First-principles data

Task: estimate the r²SCAN result for Ba₂GeSiP₄ (P2/c, monoclinic).
Answer: unit cell volume 1629 Å³ and number of formula units Z 8

Q: What does LDA give for Co₂NiSi₆ (P-3m1, trigonal)?
A: The unit cell volume (9 atoms) is 111.6 Å³.

Task: estimate the r²SCAN result for Li₂Se (Pn-3m, cubic).
Answer: unit cell volume 167.5 Å³ and number of atoms in the cell 6

Task: estimate the PET-OMAD-S (machine-learned potential) result for Ge₂ZrTiO₈ (Cmm2, orthorhombic).
Answer: unit cell volume 250.9 Å³ and number of formula units Z 2

Q: What does r²SCAN give for MgBe2S4 (Pnnm)?
A: The unit cell volume (14 atoms) is 231.4 Å³.

Q: What does PBEsol give for Nb₂Co (I4/mcm, tetragonal)?
A: The unit cell volume (Z = 4) is 180.8 Å³.

Q: What does r²SCAN give for VZn3 (R-3m)?
A: The unit cell volume (hexagonal axes, 12 atoms) is 166.7 Å³ and the volume per atom is 13.89 Å³.

Q: What does SCAN give for Nb2VMo (F-43m)?
A: The unit cell volume is 258.9 Å³, the number of formula units Z is 4 and the volume per atom is 16.18 Å³.

Q: What does PBE give for HfTaC₂ (P4/mmm, tetragonal)?
A: The unit cell volume (Z = 1) is 47.21 Å³.

Q: What does PBE give for LiNbBr₃ (P6₃/mmc, hexagonal)?
A: The unit cell volume is 339.9 Å³ and the number of atoms in the cell is 10.

Q: What does r²SCAN+rVV10 give for CsYO2 (R-3m)?
A: The unit cell volume (hexagonal axes) is 219.0 Å³ and the number of atoms in the cell is 12.

Task: estimate the r²SCAN result for MgS2O7 (P-1).
Answer: unit cell volume (20 atoms) 270.2 Å³

Task: estimate the r²SCAN+D3(BJ) result for Bi₃Se₃O₂ (I4/mmm, tetragonal).
Answer: unit cell volume (32 atoms) 722.1 Å³

Task: estimate the PET-OMAD-S (machine-learned potential) result for CaZnSi (Imma).
Answer: unit cell volume 216.8 Å³ and number of formula units Z 4

Q: What does SOGGA11 give for Cd6HgTe7 (R3m)?
A: The unit cell volume (hexagonal axes) is 1623 Å³ and the number of formula units Z is 3.

Q: What does PBEsol give for TaNbAsSb (Cm, monoclinic)?
A: The unit cell volume is 301.8 Å³, the number of formula units Z is 4 and the volume per atom is 18.86 Å³.

Q: What does PBE give for LuAuSn (F-43m, cubic)?
A: The unit cell volume (Z = 4) is 295.3 Å³.

Q: What does PBEsol give for TaMoW2 (P2/m)?
A: The unit cell volume (4 atoms) is 63.97 Å³.

Task: estimate the PET-OMat-S+D3(BJ) (machine-learned potential) result for MgCdZn₄Te₆ (P3m1, trigonal).
Answer: unit cell volume (Z = 1) 360.4 Å³

Task: estimate the MACE-MPA-0 (machine-learned potential) result for Ti₆Al₂O (P-3m1, trigonal).
Answer: unit cell volume (Z = 1) 135.7 Å³

Q: What does LAK give for NaLi₅P₂ (R-3m, rhombohedral)?
A: The unit cell volume (hexagonal axes, 24 atoms) is 334.3 Å³.

Q: What does PBEsol give for Hg₄Mg₃Zn₃S₄Te₆ (Pm, monoclinic)?
A: The unit cell volume is 566.4 Å³, the number of formula units Z is 1 and the volume per atom is 28.32 Å³.

Q: What does r²SCAN give for Ga₅P₃AsSb (Cm, monoclinic)?
A: The unit cell volume is 447.2 Å³ and the number of formula units Z is 2.

Q: What does PBE give for Mg₃Zn₅O₈ (C2, monoclinic)?
A: The unit cell volume (32 atoms) is 411.9 Å³.

Task: estimate the PET-OMat-S (machine-learned potential) result for Fe₄Co₃PtB₄ (Amm2, orthorhombic).
Answer: unit cell volume 224.8 Å³ and number of atoms in the cell 24

Q: What does r²SCAN give for Heusler VFe₂Al?
A: The unit cell volume (16 atoms) is 181.1 Å³ and the volume per atom is 11.32 Å³.

Task: estimate the r²SCAN result for SrPtO₃ (Cmcm, orthorhombic).
Answer: unit cell volume 250.9 Å³ and number of atoms in the cell 20

Q: What does r²SCAN give for Na₄SrCS (P-6m2, hexagonal)?
A: The unit cell volume is 163.6 Å³ and the number of atoms in the cell is 7.

Q: What does r²SCAN give for Ni₃PtH (Pm-3m, cubic)?
A: The unit cell volume is 49.20 Å³, the number of atoms in the cell is 5 and the volume per atom is 9.840 Å³.

Q: What does EAM (force field) give for MgZr2Al (P4/mmm)?
A: The unit cell volume (4 atoms) is 85.09 Å³ and the volume per atom is 21.27 Å³.

Task: estimate the LDA result for Y₃AlO₆ (R-3, rhombohedral).
Answer: unit cell volume (hexagonal axes, Z = 6) 750.7 Å³

Q: What does r²SCAN give for HgTlCl (P4/nmm, tetragonal)?
A: The unit cell volume (Z = 2) is 181.1 Å³ and the volume per atom is 30.19 Å³.